## cubic Gd2Ge2O7
HSE06 hybrid DFT results
theoretical VBM–CBM gap: 4.70 eV

## O10Sr4Zr3 (Pbca, No. 61)
HSE06 hybrid DFT results
theoretical VBM–CBM gap: 5.30 eV

## CdMnBr4 (P2/m)
HSE06 hybrid DFT results
theoretical VBM–CBM gap: 3.89 eV

## Ba3Cu2HgO10SrTl2 (I4mm, No. 107)
r2SCAN meta-GGA results
theoretical VBM–CBM gap: 0.00 eV

## Hf4N6Th (Cmcm, No. 63)
HSE06 hybrid DFT results
theoretical VBM–CBM gap: 0.00 eV

## Co2GeNb2Si (P-4m2, No. 115), -2.4% uniaxial deformation along [001]
DD-r²SCANH results
theoretical VBM–CBM gap: 1.24 eV

## Sb2SnTe4 (R-3m, No. 166), +0.75% uniaxial deformation along [1-100]
evGW0@r²SCAN results
remark: doubtful
theoretical VBM–CBM gap: 0.39 eV

## CaCoF5 (Cm, No. 8)
HSE06 hybrid DFT results
theoretical VBM–CBM gap: 4.33 eV

## CuIr2Rh (I-4m2, No. 119)
r2SCAN meta-GGA results
theoretical VBM–CBM gap: 0.00 eV

## Heusler Ru2SnTi (Fm-3m, No. 225)
r²SCAN0 results
theoretical VBM–CBM gap: 1.45 eV

## GeK2P2 (Ibam, No. 72)
HSE06 hybrid DFT results
theoretical VBM–CBM gap: 1.91 eV

## BGaP4Sc2 (Pm, No. 6)
MGGAC results
theoretical VBM–CBM gap: 0.00 eV

## Cu3As2O8 (P-1), -0.75% uniaxial strain along [100]
HSE06 hybrid DFT results
remark: not the ground state
theoretical VBM–CBM gap: 3.32 eV

## Ru0.067Ga0.933P (F-43m, No. 216), random alloy
HSE06 hybrid DFT results
theoretical VBM–CBM gap: 0.98 eV

## HgMg2S2Se (Cm)
HSE06 hybrid DFT results
theoretical VBM–CBM gap: 1.60 eV

## O8P2Sn3 (P2_1/c, No. 14)
HSE06 hybrid DFT results
theoretical VBM–CBM gap: 4.35 eV

## Ac2K3O6Tl (C2/m, No. 12)
HSE06 hybrid DFT results
theoretical VBM–CBM gap: 2.81 eV

## B2CoEu2O6 (C2/m, No. 12)
HSE06 hybrid DFT results
theoretical VBM–CBM gap: 1.22 eV

## Sr3Fe2RuO9 (P4/mmm)
r²SCAN+U results
theoretical VBM–CBM gap: 0.00 eV

## AgAu4La (F-43m, No. 216)
mTASK results
theoretical VBM–CBM gap: 0.00 eV

## CdCu2In2Se5 (Cm, No. 8), +1.6% (001) biaxial strain
PBE0 results
theoretical VBM–CBM gap: 1.20 eV

## AlCo4Ni3 (P2/m, No. 10)
DFT (PBEsol) results
theoretical VBM–CBM gap: 0.00 eV

## InTiZr3 (Cmcm, No. 63)
r2SCAN meta-GGA results
theoretical VBM–CBM gap: 0.00 eV

## Ca2CuIr3Sn4 (P-4m2, No. 115)
r2SCAN meta-GGA results
theoretical VBM–CBM gap: 0.00 eV

## CrCs2I6In (Fm-3m, No. 225)
HISS results
remark: not the ground state
theoretical VBM–CBM gap: 1.23 eV

## Bi4O11V2 (P1, No. 1)
HSE06 hybrid DFT results
theoretical VBM–CBM gap: 4.02 eV

## Cu3Hf2Rh (P4mm, No. 99), under 16 GPa pressure
AM05 results
theoretical VBM–CBM gap: 0.00 eV

## vacancy-ordered double perovskite Br6Rb2Sn
PBE0 results
theoretical VBM–CBM gap: 3.25 eV

## AgIrMoW, (001) film, approximately 10 Å thick, indexed in the unit cell of the ordered structure
HISS+SOC results
theoretical VBM–CBM gap: 0.00 eV

## Ag5F6Na (C2/m, No. 12)
HSE06 hybrid DFT results
theoretical VBM–CBM gap: 1.67 eV

## GePdTi (F-43m, No. 216)
HSE06 hybrid DFT results
theoretical VBM–CBM gap: 0.99 eV

## Al2CNb3 (P4_132, No. 213)
HSE06 hybrid DFT results
theoretical VBM–CBM gap: 0.00 eV